Computed values

When Ni$_{4}$Au$_{2}$Ge$_{7}$ (#12) is calculated with r2SCAN meta-GGA, the real part of the relative permittivity at 633 nm is -2.8 and the optical dielectric constant (imaginary part, 633 nm) is 28.
We ran r²SCAN+U on Ra$_{2}$NiNpO$_{6}$ (#225) and found that its V$_{zz}$(Ra) is 0.00 ×10²¹ V/m², its V$_{zz}$(Ni) is 0.00 ×10²¹ V/m², its V$_{zz}$(Np) is 0.00 ×10²¹ V/m², its V$_{zz}$(O) is 4.83 ×10²¹ V/m², its asymmetry parameter of the electric field gradient at O is 0.00 and its magnitude of e²qQ/h at the O site is 2.99 MHz.
When YAuGa (#194) is calculated with r2SCAN meta-GGA (remark: metallic, and in good metals electrons carry most of the heat), the Pugh's ratio B/G is 1.82, the longitudinal sound velocity v$_{L}$ is 4.20 km s⁻¹, the sound velocity v$_{T}$ (shear mode) is 2.37 km s⁻¹, the mean sound velocity v$_{m}$ is 2.63 km s⁻¹, the Debye characteristic temperature is 285 K and the minimum lattice thermal conductivity κ$_{min}$ is 0.66 W/m-K.
We ran r2SCAN meta-GGA on KAg$_{2}$F$_{4}$ (#15) and found that its Θ$_{CW}$ is -31 K.